[DFT (r2SCAN)] BFe₂Ta [Cmcm]: formation energy relative to the convex hull = 89 meV atom⁻¹, cohesive energy of the solid = 6.23 eV/atom, DOS at the Fermi level = 0.55 per eV per atom, γ_band = 5.16 mJ/(mol K²), mass per unit volume = 11.39 g cm⁻³, ΔHf (incl. SOC) = -0.360 eV/atom
[DFT (PBEsol)] B2 AlRu: αV/3 (300 K) = 7.903 10⁻⁶/K, average Grüneisen parameter at 300 K = 1.835, Cp at 300 K = 45.88 J/(mol K), entropy at 298.15 K = 50.58 J/(mol K)
[DFT (r2SCAN)] Hf3Rh2Ga3 [P-62m]: formation energy relative to the convex hull = 97 meV atom⁻¹, cohesive energy of the solid = 5.52 eV/atom, DOS at the Fermi level = 0.46 per eV per atom, γ_band = 8.64 mJ/(mol K²), mass per unit volume = 11.19 g cm⁻³, ΔHf (incl. SOC) = -0.709 eV/atom
[DFT (r2SCAN)] amorphous Ni60B40 (remark: a learned potential made the glass): vibrational entropy at 300 K = 2.56 k_B per atom, ZPE = 60.6 meV atom⁻¹
[PBEsol+DMFT] Fe₅Si₇ [I4mm], -3% biaxial strain in the (001) plane: electronic specific heat coefficient = 47.48 mJ/(mol K²)
[PBEsol+DMFT] ordered W₀.₃₇₅Mo₀.₆₂₅ [P4/mmm]: electronic specific heat coefficient = 1.336 mJ/(mol K²)
[DFT (r2SCAN)] AgInMg₆ [P6̄m2]: formation energy relative to the convex hull = 19 meV atom⁻¹, cohesive energy of the solid = 2.04 eV/atom, DOS at the Fermi level = 0.29 per eV per atom, γ_band = 5.52 mJ/(mol K²), mass per unit volume = 3.65 g cm⁻³
[PBEsol+DMFT] Ag₄Ni₅ [I4/m]: electronic specific heat coefficient = 105.39 mJ/(mol K²)
[DFT (r2SCAN)] Pt₃In₂ with 5 of 12 Pt atoms replaced by Cu and 2 of 8 In atoms by Pb (remark: it fails the test of stability): volumetric change from elements to compound = -3.39 %, formation enthalpy = -0.316 eV/atom, E(compound) − E(competing phases) = 0.081 eV/atom
[PBEsol, harmonic, at constant volume] AuCdGe₈O₄₂Si₃Tb₁₁ [P3̄m1], element: Ge: isochoric heat capacity at T = 298 K from harmonic lattice dynamics (DFT-PBEsol) = 1228 J/(mol K)
[DFT (r2SCAN)] C₂InSiZr₄ [P6̄m2]: formation energy relative to the convex hull = 105 meV atom⁻¹, cohesive energy of the solid = 6.46 eV/atom, DOS at the Fermi level = 0.35 per eV per atom, γ_band = 6.64 mJ/(mol K²), mass per unit volume = 6.37 g cm⁻³
[PBEsol+DMFT] AgAlCo₂ [P3m1]: electronic specific heat coefficient = 63.68 mJ/(mol K²)
[DFT (PBEsol)] GaAs [P63/mmc]: entropy at 298.15 K = 84.28 J/(mol K); vs measured: GaAs (zincblende, F-43m): standard entropy = 63 J/(mol K) (298 K)
[PBEsol+DMFT] ordered Co₂Ge₀.₅Si₀.₅ [P4/mmm], on the lattice of Pt4GeSi: electronic specific heat coefficient = 36.42 mJ/(mol K²)
[DFT (r2SCAN)] GaMg₂P₂Rh₅ [P4/mbm]: formation energy relative to the convex hull = 42 meV atom⁻¹, cohesive energy of the solid = 4.79 eV/atom, DOS at the Fermi level = 0.30 per eV per atom, γ_band = 7.0 mJ/(mol K²), mass per unit volume = 8.02 g cm⁻³
[DFT (r2SCAN)] thiospinel CuIr2S4 [Fd-3m]: formation energy relative to the convex hull = 0.0 meV atom⁻¹, cohesive energy of the solid = 4.77 eV/atom, DOS at the Fermi level = 0.56 per eV per atom, γ_band = 9.24 mJ/(mol K²), mass per unit volume = 8.00 g cm⁻³, ΔHf (incl. SOC) = -0.501 eV/atom; vs measured: density = 7.84 g/cm³ (cuproiridisite)